Simulation summary

r²SCAN gives Li2ZnTi3O8 [R3m] an energy of formation of -2.88 eV/atom.
constrained RPA (on PBEsol's bands without spin) predicts that tetragonal KMgNbOF<sub>5</sub> [P4mm] has a repulsion U in the frontier d bands by constrained RPA of 5.3 eV, a ratio U/W of the frontier d bands by constrained RPA of 2.63 and a ratio of the cost of moving an electron between two ions to its orbitals' spread by hopping of 2.65.
a learned potential, on a structure that the potential relaxed and DFT didn't gives Li5BeTlB3 [Pmm2] a volume by a learned potential, on a structure that it relaxed and DFT didn't of 13.36 Å³ per atom, a formation energy by a learned potential, on a structure that it relaxed and DFT didn't of -0.019 eV per atom and an energy above rivals by a learned potential, on a structure that it relaxed and DFT didn't of 206 meV per atom.
r²SCAN predicts that cubic sodium [Im-3m] has a density of states within about 0.2 eV of the Fermi level of 0.442 states/eV per atom, a mean Fermi velocity of 11.21 10⁵ m/s, a Drude plasma energy (mean over directions) of 6.119 eV and a resistivity times mean free path, ρλ (mean over directions) of 14.27 10⁻¹⁶ Ω m². When it is measured, the plasma energy is 5.71 eV (bcc, optical).
PBEsol gives monoclinic KBaScGe<sub>2</sub>O<sub>7</sub> [Cc] a density of 4.67 g/cm³.
r²SCAN predicts that hcp cadmium (at a pressure of 3 GPa) has a density of states within about 0.2 eV of the Fermi level of 0.200 states/eV per atom and a mean Fermi velocity of 15.11 10⁵ m/s.
PET-OMAD-S (machine-learned potential) gives L12 LiAu<sub>3</sub> a shear modulus (Hill average) of 41.65 GPa, a Young's modulus (Hill average) of 112.0 GPa, an elastic constant C11 of 161.9 GPa, an elastic constant C12 of 98.64 GPa, an elastic constant C44 of 50.07 GPa and a Poisson's ratio (Hill average) of 0.344.
r²SCAN predicts that Sc5Tl3 [I4/mcm] has a spin polarisation of the current, negative for the minority spin of -9 %, a lowest plasma frequency of any direction of 0.84 eV, a highest plasma frequency of any direction of 2.72 eV, a resistivity times mean free path of 58.9 10⁻¹⁶ Ω m², a resistivity times mean free path, along the best axis of 27.3 10⁻¹⁶ Ω m² and a resistivity times mean free path, along the worst axis of 139.9 10⁻¹⁶ Ω m².